DFT results

Sr2PtAu3 (Pmm2) | DFT-r2SCAN | nearest neighbours (Pt–Au): 2.66 Å | nearest neighbours (Au–Au): 2.72 Å | nearest neighbours (Sr–Au): 3.26 Å | nearest neighbours (Sr–Pt): 3.26 Å
NiCuZn (C2/c) | DFT-r2SCAN | nearest neighbours (Ni–Zn): 2.49 Å | nearest neighbours (Cu–Zn): 2.50 Å
Fr2CuMnS4 (Fddd) | r2SCAN+rVV10 | nearest neighbours (Mn–S): 2.13 Å | nearest neighbours (Cu–S): 2.27 Å | nearest neighbours (Fr–S): 3.54 Å
KCdTiCl6 (C2/c) | r2SCAN+U+rVV10 | nearest neighbours (Ti–Cl): 2.43 Å | nearest neighbours (Cd–Cl): 2.60 Å | nearest neighbours (K–Cl): 3.07 Å
Ba6Pt2NBr3 (C2/m) | r2SCAN+rVV10 | nearest neighbours (Ba–N): 2.79 Å | nearest neighbours (Ba–Pt): 3.09 Å | nearest neighbours (Ba–Br): 3.39 Å
KLaGa2I6 (R3) | r2SCAN+rVV10 | nearest neighbours (La–I): 3.16 Å | nearest neighbours (Ga–I): 3.17 Å | nearest neighbours (K–I): 3.44 Å
Nd7VO4Se8 (Pbam) | DFT-r2SCAN | nearest neighbours (V–O): 1.94 Å | nearest neighbours (Nd–O): 2.36 Å | nearest neighbours (V–Se): 2.68 Å | nearest neighbours (Nd–Se): 2.90 Å
SmZn2 (Imma) | DFT-r2SCAN | nearest neighbours (Zn–Zn): 2.58 Å | nearest neighbours (Sm–Zn): 3.07 Å
Zr6RuBr15 (Im-3m) | r2SCAN+rVV10 | nearest neighbours (Zr–Ru): 2.56 Å | nearest neighbours (Zr–Br): 2.70 Å
ZrNb2Fe9 (R-3m) | DFT-r2SCAN | nearest neighbours (Fe–Fe): 2.40 Å | nearest neighbours (Nb–Fe): 2.80 Å | nearest neighbours (Zr–Fe): 2.82 Å
TlIn4S5Br (P21/m) | DFT-r2SCAN | nearest neighbours (In–S): 2.52 Å | nearest neighbours (In–Br): 2.89 Å | nearest neighbours (Tl–S): 3.22 Å
Na3Li3MgCl8 (R-3m) | DFT-r2SCAN | nearest neighbours (Mg–Cl): 2.51 Å | nearest neighbours (Li–Cl): 2.60 Å | nearest neighbours (Na–Cl): 2.76 Å
LaCo6Ge4 (P-6m2) | DFT-r2SCAN | nearest neighbours (Co–Ge): 2.40 Å | nearest neighbours (La–Ge): 3.01 Å
InCrVCl6 (P312) | r2SCAN+U+rVV10 | nearest neighbours (Cr–Cl): 2.37 Å | nearest neighbours (V–Cl): 2.48 Å | nearest neighbours (In–Cl): 3.09 Å
HfTi2Se4 (C2/m) | DFT-r2SCAN | nearest neighbours (Ti–Se): 2.55 Å | nearest neighbours (Hf–Se): 2.65 Å
MgAu6In (I4/mmm) | DFT-r2SCAN | nearest neighbours (Mg–Au): 2.81 Å | nearest neighbours (Au–Au): 2.85 Å | nearest neighbours (Au–In): 2.89 Å